Computed values

| Crystal | Symmetry | Case | Theory | Remark | Result |
|---|---|---|---|---|---|
| HfRh6Ge3P | P-6m2, #187 | - | r²SCAN | - | interband contribution to ε_2 at 3 eV 15; interband contribution to ε_2 at 5 eV 10 |
| double perovskite Ba2LuTaO6 | - | - | r²SCAN | - | E_form -3.49 eV per atom |
| Na2MnHf2Se6 | C2/m | - | r²SCAN+rVV10 | - | b-axis hole effective mass 1.5 m_0; hole effective mass at 5° from the a axis 3.0 m_0; hole effective mass at 5° from the normal to the ab plane 14 m_0 |
| Ni7Pd | P-6m2, #187 | - | r²SCAN | metallic, and in good metals electrons carry most of the heat | bulk modulus divided by modulus of rigidity 2.55; compressional wave velocity 5.71 km s⁻¹; shear-wave speed c_s 2.89 km s⁻¹; Debye-averaged speed of sound 3.24 km s⁻¹; characteristic Debye temperature Θ 432 K; minimum lattice contribution to the thermal conductivity 1.3 W/mK |
| Cu2CdSiS3Se | Cm, #8 | - | HSE06 | - | computed widest gap in the density of states around E_F 2.094 eV; computed gap between the highest occupied and lowest unoccupied levels 2.094 eV |
| C12H18IN | P21 | - | HSE06 | - | computed direct gap E_g^dir 4.48 eV; computed electronic band gap E_g with SOC included 4.21 eV; computed minimum direct band gap with spin-orbit coupling 4.22 eV |
| amorphous B80C20 at 1.972 g/cm³ | - | - | r²SCAN+rVV10 | a learned potential made the glass | 300 K min. thermal conductivity (Cahill-Pohl) 1.8 W/mK; high-temperature amorphous limit of thermal conductivity (Cahill–Pohl) 3.2 W/mK; longitudinal sound speed c_L 11.5 km s⁻¹; v_T 7.16 km s⁻¹ |
| LaIrGa | P63/mmc | - | r²SCAN | - | E_form -0.83 eV per atom |
| InTa(PO4)2(SO4) | Cc, #9 | F atom occupying an O lattice site (F(O)), 4a position (0.49, 0.4, 0.68), optimal growth conditions for forming this defect | r²SCAN with HSE06 band edges | further charges may be stable | formation energy E_f of the defect with charge +1 for a Fermi level at the top of the valence band -2.41 eV; formation energy E_f of the defect with charge 0 for a Fermi level at the top of the valence band 1.23 eV; formation energy E_f of the defect with charge -1 for a Fermi level at the top of the valence band 6.59 eV |
| LaRuZn4 | Cmmm, #65 | - | r²SCAN | - | free-carrier plasma energy without interband screening 3.79 eV; unscreened plasma energy (minimum over polarisation directions) 2.60 eV; ħω of the lowest plasmon 13.76 eV; solar absorptance of an opaque sample 48 %; T_vis of a 10 nm film 23 %; width of the energy range where the principal components of Re ε differ in sign 0.00 eV |
| K3PrY2Te6 | C2/m, #12 | - | r²SCAN+rVV10 | - | mean atomic volume 35.8 Å³ per atom |
| Y3GaO6 | Cmc2_1, #36 | at 10 GPa | DD-RSH-CAM | - | strong-absorption edge at α = 10 × 10⁴ cm⁻¹ 7.683 eV; R(589 nm) 8.794 %; refractive index n (λ = 589 nm) 1.843; k (589 nm) 0.000; refractive index n (λ = 193 nm) 2.081; k (193 nm) 0.000 |
| SmZnPO | R-3m, #166 | - | r²SCAN | without LO-TO splitting | highest phonon wavenumber at q = 0 (without LO–TO splitting) 450 cm-1 |
| CsCl-type SmRh | - | - | r²SCAN | - | ρ(300 K) 14.7 μΩ·cm |
| Fm-3m TbAs(100) on P63/mmc Ti2AlC(0001) | - | - | r²SCAN+rVV10 | - | W_sep 2.52 J/m²; shortest distance across the interface 2.61 angstrom; interfacial contact potential -0.818 eV |
| GaAlNP | P-4m2 | - | r²SCAN | - | near-Fermi-level density of states (DOS, window half-width ≈ 0.2 eV) 0.060 states/eV per atom |